Calculated properties

SevenNet-l3i5 (machine-learned potential) predicts that L12 YPt3 (space group No. 221) (remark: without LO-TO splitting) has a highest optical phonon frequency at Γ of 194 1/cm.